DFT results

BEEF-vdW gives CoFeAl (#107) an orbital moment of the most magnetic element of 0.058 μB.